Calculated properties

crystal; space group; method; auxiliary-field quantum Monte Carlo correction to the volume [%]
BeO4Y2; I4/mmm; AFQMC on the volume (against r2SCAN); -0.1